Calculations on intermetallic Mg$_6$NiPtPd$_4$ in I4/mmm with r2SCAN+SOC yield an average DOS within approximately ±0.4 eV of the Fermi level of 0.293 states/eV per atom. With HSE06, we obtain for B$_2$Al$_4$N$_5$P in P3m1 a lowest zone-centre optic mode frequency (negative when imaginary) of 37.16 1/cm.